First-principles data

r²SCAN gives hexagonal SnNi3 a heat capacity at constant volume (50 K) of 22.4 J/(mol K), a heat capacity at constant volume (100 K) of 60.4 J/(mol K), a heat capacity at constant volume (200 K) of 86.8 J/(mol K), a heat capacity at constant volume (298 K) of 93.6 J/(mol K), a heat capacity at constant volume (600 K) of 98.0 J/(mol K) and a heat capacity at constant volume (1000 K) of 99.2 J/(mol K). Experimentally, it has a heat capacity of 23.84 cal/(mol K) (300 K). PBEsol+DMFT gives δ′-NbN (P63/mmc) a γ of 1.052 mJ/(mol K²). In the lab, NbN (phase not stated) shows a Sommerfeld coefficient of 2.6 mJ/(mol K²) (low-temperature specific heat). r²SCAN+U predicts that BaCo2(PO4)2 (R-3) has a phonon entropy at 50 K of 17 J/(mol K), a phonon entropy at 100 K of 62 J/(mol K), a phonon entropy at 200 K of 156 J/(mol K), a phonon entropy at 298 K of 237 J/(mol K), a phonon entropy at 600 K of 416 J/(mol K) and a phonon entropy at 1000 K of 568 J/(mol K). r²SCAN, quasi-harmonic to first order, at constant pressure, with the electrons' part, if any predicts that Ta2Zn3O8 (C2/c) has a r2SCAN-calculated heat capacity Cp at room temperature of 254 J/(mol K). PBEsol+DMFT predicts that CoLu (P2_1/m) has a γ of 5.552 mJ/(mol K²). r²SCAN predicts that SnPd2Ca2 (Immm) has an energy above the ground-state hull of 6 meV per atom, an E_coh of 3.94 eV/atom, a D(EF) of 0.46 per eV per atom, a bare Sommerfeld coefficient of 5.35 mJ/(mol K²), a ρ of 5.98 g/cm3 and a ΔHf (incl. SOC) of -0.807 eV/atom. r²SCAN gives GaZn4Sr5 (P4/mmm) an energy above the ground-state hull of 54 meV per atom, an E_coh of 1.98 eV/atom, a D(EF) of 0.63 per eV per atom, a bare Sommerfeld coefficient of 15.0 mJ/(mol K²) and a ρ of 4.36 g/cm3. r²SCAN+rVV10 gives Cs3Re3S4I4 (Fm-3m) a phonon entropy at 50 K of 137 J/(mol K), a phonon entropy at 100 K of 272 J/(mol K), a phonon entropy at 200 K of 458 J/(mol K), a phonon entropy at 298 K of 582 J/(mol K), a phonon entropy at 600 K of 818 J/(mol K) and a phonon entropy at 1000 K of 994 J/(mol K). r²SCAN, harmonic, at constant volume gives Ni4CoSc (F-43m) a molar heat capacity at constant volume at 298 K (harmonic, r²SCAN) of 138.6 J/(mol K). PBEsol+DMFT at 600 K with a fixed double counting gives PbCo6La12 (Im-3) a proportion of states on the magnetic ions at the poorer edge of the DMFT band gap, defined as 0 if the gap is absent or set by a broad band of 0.00 % and an electronic heat capacity coefficient by DMFT of 25.7 mJ/(mol K²). r²SCAN predicts that Co2Zr3Ge4 (C2/m) has an energy above the ground-state hull of 30 meV per atom, an E_coh of 5.30 eV/atom, a D(EF) of 0.26 per eV per atom, a bare Sommerfeld coefficient of 5.40 mJ/(mol K²) and a ρ of 7.66 g/cm3. r²SCAN gives Au12Ca (I4/mmm) an energy above the ground-state hull of 30 meV per atom, an E_coh of 3.50 eV/atom, a D(EF) of 0.23 per eV per atom, a bare Sommerfeld coefficient of 7.2 mJ/(mol K²), a ρ of 15.99 g/cm3 and a ΔHf (incl. SOC) of -0.180 eV/atom. r²SCAN predicts that La2MgCu4Si3 (P-4m2) has an energy above the ground-state hull of 42 meV per atom, an E_coh of 4.41 eV/atom, a D(EF) of 0.42 per eV per atom, a bare Sommerfeld coefficient of 10.0 mJ/(mol K²) and a ρ of 5.97 g/cm3. r²SCAN gives Pt2SrSi (P6_222) an energy above the ground-state hull of 0.0 meV per atom, an E_coh of 5.51 eV/atom, a D(EF) of 0.35 per eV per atom, a bare Sommerfeld coefficient of 3.32 mJ/(mol K²), a ρ of 10.36 g/cm3 and a ΔHf (incl. SOC) of -1.026 eV/atom. r²SCAN gives Y4MgIn3 (I4/mmm) an energy above the ground-state hull of 49 meV per atom, an E_coh of 3.69 eV/atom, a D(EF) of 0.53 per eV per atom, a bare Sommerfeld coefficient of 9.92 mJ/(mol K²) and a ρ of 5.67 g/cm3. r²SCAN predicts that Cu4La (I4/mmm) has an energy above the ground-state hull of 53 meV per atom, an E_coh of 4.00 eV/atom, a D(EF) of 0.50 per eV per atom, a bare Sommerfeld coefficient of 5.95 mJ/(mol K²) and a ρ of 7.68 g/cm3. r²SCAN+rVV10 predicts that AmCsI6 (R-3m) has an energy above the ground-state hull of 160 meV per atom, an E_coh of 2.51 eV/atom, a D(EF) of 0.58 per eV per atom, a bare Sommerfeld coefficient of 11.04 mJ/(mol K²), a ρ of 5.19 g/cm3 and a ΔHf (incl. SOC) of -1.033 eV/atom. r²SCAN gives Al3Zr4Hf2N3 (C2/c) an energy above the ground-state hull of 64 meV per atom, an E_coh of 6.25 eV/atom, a D(EF) of 0.35 per eV per atom, a bare Sommerfeld coefficient of 10.0 mJ/(mol K²), a ρ of 7.25 g/cm3 and a ΔHf (incl. SOC) of -1.195 eV/atom. PBEsol predicts that CdS (Cmc2_1) has an average linear thermal expansion coefficient at room temperature of 3.158 ×10⁻⁶ K⁻¹, a heat-capacity-weighted average of the mode Grüneisen parameters at room temperature of 0.375, a heat capacity at constant pressure (300 K) of 46.36 J/(mol K) and a S at 298.15 K of 73.06 J/(mol K). In experiments on CdS (P63mc), the Grüneisen parameter is 0.49 (298 K), the heat capacity is 48.7 J/(mol K) (298 K) and the standard entropy is 69 J/(mol K) (298 K). In experiments on CdS (hexagonal, P63mc), the linear thermal expansion coefficient is 4 10⁻⁶/K (300 K). r²SCAN gives Ni7Fe2Y3 (R-3m) an energy above the ground-state hull of 6 meV per atom, an E_coh of 4.82 eV/atom, a D(EF) of 0.63 per eV per atom, a bare Sommerfeld coefficient of 17.9 mJ/(mol K²) and a ρ of 7.51 g/cm3. r²SCAN gives NiZr2Ge2 (C2/m) an energy above the ground-state hull of 18 meV per atom, an E_coh of 5.60 eV/atom, a D(EF) of 0.58 per eV per atom, a bare Sommerfeld coefficient of 6.80 mJ/(mol K²) and a ρ of 7.62 g/cm3. r²SCAN predicts that CaIrSn2 (Cmcm) has a heat capacity at constant volume (50 K) of 38.0 J/(mol K), a heat capacity at constant volume (100 K) of 73.6 J/(mol K), a heat capacity at constant volume (200 K) of 92.0 J/(mol K), a heat capacity at constant volume (298 K) of 96.0 J/(mol K), a heat capacity at constant volume (600 K) of 98.8 J/(mol K) and a heat capacity at constant volume (1000 K) of 99.6 J/(mol K). r²SCAN predicts that Pt3InGa2 (P21/m) has an energy above the ground-state hull of 58 meV per atom, an E_coh of 4.82 eV/atom, a D(EF) of 0.24 per eV per atom, a bare Sommerfeld coefficient of 3.36 mJ/(mol K²), a ρ of 13.36 g/cm3 and a ΔHf (incl. SOC) of -0.597 eV/atom. r²SCAN gives PdSn3 with Au on 2 of 8 Pd sites a reaction volume change ΔV/V0 (elements → compound) of -4.56 %, an enthalpy of formation from the elements of -0.2397 eV/atom and an energy relative to the lowest-energy decomposition products of 0.0283 eV/atom. r²SCAN predicts that Sn2PbLi8 (R-3m) has an energy above the ground-state hull of 0.0 meV per atom, an E_coh of 2.42 eV/atom, a D(EF) of 0.18 per eV per atom, a bare Sommerfeld coefficient of 4.7 mJ/(mol K²), a ρ of 4.14 g/cm3 and a ΔHf (incl. SOC) of -0.432 eV/atom. r²SCAN gives InPtPd2Ba8 (P2/m) an energy above the ground-state hull of 69 meV per atom, an E_coh of 3.17 eV/atom, a D(EF) of 0.57 per eV per atom, a bare Sommerfeld coefficient of 16.2 mJ/(mol K²), a ρ of 4.65 g/cm3 and a ΔHf (incl. SOC) of -0.440 eV/atom. r²SCAN gives W2BiAgO8 (I-4) a heat capacity at constant volume (50 K) of 73 J/(mol K), a heat capacity at constant volume (100 K) of 132 J/(mol K), a heat capacity at constant volume (200 K) of 197 J/(mol K), a heat capacity at constant volume (298 K) of 233 J/(mol K), a heat capacity at constant volume (600 K) of 276 J/(mol K) and a heat capacity at constant volume (1000 K) of 290 J/(mol K). r²SCAN gives In3Pd4La (R-3m) an energy above the ground-state hull of 64 meV per atom, an E_coh of 4.12 eV/atom, a D(EF) of 0.47 per eV per atom, a bare Sommerfeld coefficient of 8.88 mJ/(mol K²) and a ρ of 9.36 g/cm3. r²SCAN predicts that Cu2Ni3Ca (P6/mmm) has an energy above the ground-state hull of 11 meV per atom, an E_coh of 4.06 eV/atom, a D(EF) of 0.71 per eV per atom, a bare Sommerfeld coefficient of 10.08 mJ/(mol K²) and a ρ of 6.90 g/cm3. r²SCAN gives ScNi3 (Pm-3m) an energy above the ground-state hull of 38 meV per atom, an E_coh of 4.86 eV/atom, a D(EF) of 0.72 per eV per atom, a bare Sommerfeld coefficient of 6.80 mJ/(mol K²) and a ρ of 7.41 g/cm3. PBEsol+DMFT predicts that CaFe2SiP (I4mm) has a γ of 13.275 mJ/(mol K²). PET-OMAD-S (machine-learned potential) gives ScYO3 (R3c) a S at 298.15 K of 94.95 J/(mol K).